Simulation summary

compound; symmetry; theory; result
monoclinic VSnTeS₂Se; Cm; r2SCAN; "near-Fermi-level density of states (DOS, window half-width ≈ 0.4 eV) 0.450 states/eV per atom; degree of spin polarisation around EF 41.27 %; maximum local spin moment 1.452 μB"
rhombohedral Ti₃Ta₃Pt₂; R32; r2SCAN; "ħω_p 3.48 eV; rms electron group velocity at EF 3.85 ×10⁵ m/s; resistivity–mean free path product (ρλ) 16.9 ×10⁻¹⁶ Ω m²; lowest free-carrier plasma energy 3.47 eV; ωp,max 3.48 eV; product of bulk resistivity and mean free path (ρ0λ) along the optimal axis 16.8 ×10⁻¹⁶ Ω m²"